DFT results

formula, symmetry, theory, computed least direct gap [eV], computed band gap with spin-orbit coupling [eV]
Co2F8PbZn, #10, hybrid DFT (HSE06), 4.99, 4.96